Simulation summary

HSE06 gives the chlorine–hydrogen complex (Cl(C)–H(i)) in 4H-SiC (remark: Cl_C–H_i(+4) may not be converged) a metastable E(4+/3+) - E_VBM of 1.64 eV and a metastable E_CBM - E(4+/3+) of 1.50 eV.
r²SCAN predicts that RhNiY2B2N2 (space group P-4m2) has a volume-normalised absorption cross-section of a small spherical particle in water over 400–700 nm of 21 μm²/μm³ and a volume-normalised absorption cross-section of a small spherical particle in water over 700–1350 nm of 11 μm²/μm³.
r2SCAN+rVV10 predicts that Ta2SiTe4 (space group P-1) (temperature: 300) has a largest eigenvalue of κ_lat (r2SCAN, phonon BTE, T = 300 K) of 19.32 W m⁻¹ K⁻¹, a κL (avg., isotopically pure, 300 K, r2SCAN-BTE) of 13.47 W m⁻¹ K⁻¹, a relative weight of four-phonon processes in the scattering of heat-conducting phonons at 300 K (r2SCAN Boltzmann transport) of 2.5 %, a phonon MFP at 50% of cumulative κL at 300 K from the Boltzmann transport equation with r2SCAN of 99.2 nm, a r2SCAN-BTE κl ∥ a at 300 K of 19.32 W m⁻¹ K⁻¹ and a component of the lattice thermal conductivity tensor along b at 300 K (DFT-r2SCAN, BTE) of 3.11 W m⁻¹ K⁻¹.
r²SCAN gives PdRb2F4 (space group P4/mmm) an ab-plane effective electron mass of 3.3 m0.
the study of a defect (r2SCAN, against HSE06's band edges, with one trapped carrier's self-interaction removed) predicts that an oxygen-on-scandium antisite defect in ScY3O6 (space group R-3) has a ΔHf of the defect at EF = E_VBM + Eg/2 in its most favorable growth limit of 3.85 eV and a defect formation energy E_f (most stable site, EF at mid-gap, growth conditions favoring the defect) of 3.85 eV.
r²SCAN gives Ag2GeP2 (space group I-42d) an intensity reflection coefficient at 450 nm of 48 %, an intensity reflection coefficient at 550 nm of 48 %, an intensity reflection coefficient at 633 nm of 42 % and an intensity reflection coefficient at 650 nm of 41 %.
r²SCAN gives Co6FeCr (space group P-6m2) a d ln M/d ln V of 0.94 and a bulk modulus −V(∂P/∂V) of 188 GPa.
r2SCAN+rVV10 predicts that Sc3SbTe3 (space group P2/m) has a magnetization M of 0.00 μB per atom.
r²SCAN gives Re3Ge7 (space group Cmcm) a plasma energy of 1.36 eV, a √⟨v_F²⟩ of 2.75 ×10⁵ m/s, a figure of merit ρ0λ of 74.6 ×10⁻¹⁶ Ω m², a smallest principal plasma frequency of 0.96 eV, a maximum plasma frequency of 1.87 eV and a resistivity–mean free path product along the best axis of 37.9 ×10⁻¹⁶ Ω m².
r2SCAN+rVV10 predicts that BiFrCl14 (space group P1) has a Bi 6s electron count per atom (filled states) of 1.9, an occupied Bi 6s band center relative to the valence band maximum of -9.05 eV, a Bi 6p electron count per atom (filled states) of 1.8, a Cl 3p electron count per atom (filled states) of 5.1 and an occupied Cl 3p band center relative to the valence band maximum of -2.10 eV.
r²SCAN gives InCo2Sr2 (space group Immm) ((001)-layered antiferromagnetic order) a magnetization M of 0.00 μB per atom.
r2SCAN+rVV10 gives the Pd3ZnF8(310) surface (space group Cmmm) a surface energy σ of 0.75 J/m2.
r²SCAN predicts that orthorhombic HfCaO3 (space group Pnma) has a single-axis rms displacement u_rms (Ca, 0 K) of 0.049 Å, a single-axis rms displacement u_rms (Hf, 0 K) of 0.027 Å and a single-axis rms displacement u_rms (O, 0 K) of 0.057 Å.
r2SCAN+DMFT at 600 K, paramagnetic gives RuGaO4 (space group Cmmm) (double counting: following, bands: r2scan, kelvin: 600) a maximum single-axis long-lived local moment of the paramagnetic phase from DMFT of 2.32 μB and a max. local √⟨m_z²⟩ (DMFT) of 2.64 μB.
r²SCAN gives WMgSr2N4 (space group Pmmn) a largest electro-optic tensor element rij of 0.00 pm/V, a maximum electro-optic figure of merit n³r of 0.00 pm/V and a largest electro-optic n³r normalised to the permittivity along the field of 0.00 pm/V.
r2SCAN+rVV10 predicts that ordered Sn0.5Ge0.5S2 (space group C2/m) has a mean Sn Bader volume of 14.0 Å3, a mean Ge Bader volume of 11.1 Å3 and a mean S Bader volume of 25.9 Å3.
r2SCAN+rVV10 gives amorphous Ge40Sb29Se31 (remark: a learned potential made the glass; this method failed its lab check; its conductivities tend to be low) a harmonic Allen-Feldman heat conductivity at 300 K of 0.184 W m⁻¹ K⁻¹ and a Dth at 300 K of 0.129 mm²/s.
r2SCAN+rVV10 gives C4H18Cl4MnN8O4 (space group P21/c) a shortest O–H bond length of 0.98 Å, a shortest N–H bond length of 1.01 Å, a shortest C–O bond length of 1.24 Å, a shortest C–N bond length of 1.32 Å, a shortest H–Cl bond length of 2.14 Å and a shortest Mn–O bond length of 2.18 Å.
r²SCAN gives the (011) surface of Sc4ZrN5 (space group Immm) (ending in half a plane of Sc over N, Sc, N, Sc, N and Sc) an E_vac − EF of 1.67 eV.
r2SCAN+rVV10 with HSE06 band edges predicts that Se on Te's site in Zn3TeSe2 (space group Cc) (in the growth that favours it most) has an E_f(q = 0, EF = E_VBM) of 0.07 eV.
r2SCAN+rVV10 and r2SCAN gives MgCd3Te4 (space group P-43m) a most intense Raman peak of 136 cm⁻¹, a Raman peak area percent (strongest line) of 53, a differential Raman cross section per unit volume of the strongest line of 74 ×10⁻⁹ per cm per sr, a total Raman scattering efficiency of 140 ×10⁻⁹ per cm per sr and an isotropic average of the electronic dielectric tensor of 6.69.
r²SCAN predicts that GaIn5Mg6 (space group C2/m) has an imaginary part of the dielectric constant due to interband transitions at 3 eV of 8.0 and an imaginary part of the dielectric constant due to interband transitions at 5 eV of 1.3.
HSE06+SOC gives the GaAs/AlAsSb (Sb content 12.5%) heterojunction (substrate: AlP0.625Sb0.375(001)) a conduction band offset of AlAs0.875Sb0.125 with respect to GaAs of 0.223 eV, a valence band offset of GaAs with respect to AlAs0.875Sb0.125 of 0.401 eV, a computed bandgap of GaAs of 1.117 eV and a computed bandgap of AlAs0.875Sb0.125 of 1.741 eV.
r²SCAN predicts that Rh3ScO6 (space group R3) has a ρ_calc of 6.87 g/cm3, an energy relative to the most stable decomposition products of 29 meV atom⁻¹ and a cohesive energy of the solid of 5.35 eV per atom.